{"formula": "CrVF₅", "sg": "C2/c, #15", "xc": "r2SCAN+U", "magnetic moment [μB per formula unit]": 0.00}
{"formula": "Co₂FeGa", "sg": "Fm-3m, #225", "xc": "HSEsol", "magnetic moment [μB per formula unit]": 5.45}
{"formula": "CsHfAsSe", "sg": "P2₁/m, #11", "xc": "r2SCAN", "magnetic moment [μB per formula unit]": 0.00}
{"formula": "RhCo3", "sg": "P-6m2", "xc": "LDA", "magnetic moment [μB per formula unit]": 0.00}
{"formula": "Li₆Ni₂CuN₃", "sg": "R-3, #148", "xc": "PBEsol", "magnetic moment [μB per formula unit]": 0.00}
{"formula": "ScCo₃B", "sg": "Pm-3m, #221", "xc": "LDA", "magnetic moment [μB per formula unit]": 0.73}
{"formula": "Cr2Pd2Ag3Au", "sg": "Fmmm", "xc": "r2SCAN", "remark": "another spin order may be lower", "magnetic moment [μB per formula unit]": 8.72}
{"formula": "Sc2NS", "sg": "R-3m", "xc": "r2SCAN", "magnetic moment [μB per formula unit]": 0.00}
{"formula": "MoMn₂B₄", "sg": "Immm, #71", "xc": "PBEsol", "magnetic moment [μB per formula unit]": 3.37}
{"formula": "KLiBi₂Te₄", "sg": "R-3m, #166", "xc": "HSE06", "magnetic moment [μB per formula unit]": 0.00}
{"formula": "α-Sr₂VO₄", "xc": "r2SCAN+U", "magnetic moment [μB per formula unit]": 0.00}
{"formula": "InV(BF₄)F₂", "sg": "P1, #1", "xc": "r2SCAN+U+rVV10", "magnetic moment [μB per formula unit]": 3.00}
{"formula": "L11 NiCu", "sg": "R-3m", "xc": "PBEsol", "magnetic moment [μB per formula unit]": 0.00}
{"formula": "TlPuO₂(CO₃)", "sg": "P6₃/mmc, #194", "xc": "r2SCAN", "magnetic moment [μB per formula unit]": 0.00}
{"formula": "KCaFe4P4", "sg": "P4/mmm", "xc": "r2SCAN", "magnetic moment [μB per formula unit]": 0.00}
{"formula": "BaIrF₆", "sg": "R-3m, #166", "xc": "optPBE-vdW", "magnetic moment [μB per formula unit]": 1.00}